Calculated properties

Calculations on La10Ga3Te3 (No. 189) with r²SCAN yield a magnetization M of 0.2 μ_B/atom.
Calculations on Heusler Cu2NiSn with HSE yield a magnetization M of 0.0 μ_B/atom.